First-principles data

When tetragonal Cu3RhSr2As4 [P-4m2, no. 115] is calculated with r2SCAN, the principal component of the electric field gradient at the strontium site is 0.88 ×10²¹ V/m², the electric field gradient asymmetry η at the strontium nucleus is 0.01, the magnitude of the Sr quadrupole coupling constant is 6.49 MHz, the position of the highest-frequency peak in the strontium NQR spectrum is 1.08 MHz, the principal component of the electric field gradient at the rhodium site is 2.84 ×10²¹ V/m² and the electric field gradient asymmetry η at the rhodium nucleus is 0.00.

When monoclinic RbGeI2Br [Cm, no. 8] is calculated with r2SCAN+rVV10, the principal component of the electric field gradient at the rubidium site is -0.55 ×10²¹ V/m², the electric field gradient asymmetry η at the rubidium nucleus is 0.51, the magnitude of the Rb quadrupole coupling constant is 1.79 MHz, the position of the highest-frequency peak in the rubidium NQR spectrum is 0.931 MHz, the principal component of the electric field gradient at the germanium site is -2.06 ×10²¹ V/m² and the electric field gradient asymmetry η at the germanium nucleus is 0.06.